First-principles data

crystal  space group  functional  remark  result
AlCu3Ni6  P2_1/m  r2SCAN meta-GGA  -  ΔE_hull 68 meV per atom; cohesive energy per atom 4.42 eV atom⁻¹; DOS(EF) 0.79 per eV per atom; Sommerfeld constant without mass enhancement 18.5 mJ/(mol K²); crystal density 8.63 g/cm3
amorphous Al0.59Si0.41O1.71  -  r2SCAN+rVV10  a learned potential made the glass  phonon entropy Sph (T = 300 K) 1.65 k_B per atom; zero point energy EZP 97.0 meV per atom